DFT results

[r2SCAN meta-GGA] BaYCuS₃ (Cmcm): electric field gradient (EFG) V_zz at barium nuclei = -2.63 ×10²¹ V/m², electric field gradient asymmetry η at the barium nucleus = 0.30, Ba quadrupolar coupling constant C_Q (absolute value) = 15.0 MHz, maximum barium nuclear quadrupole resonance (NQR) frequency = 7.62 MHz, electric field gradient (EFG) V_zz at yttrium nuclei = 1.52 ×10²¹ V/m², electric field gradient asymmetry η at the yttrium nucleus = 0.16